Calculated properties

compound  symmetry  functional  largest clamped Pockels coefficient r [pm/V]  clamped n³r over the permittivity along the field in the best direction [pm/V]  largest clamped n³r [pm/V]
monoclinic LiVO3  C2/c  at 0 K, the Pockels tensor  0.00  0.00  0.00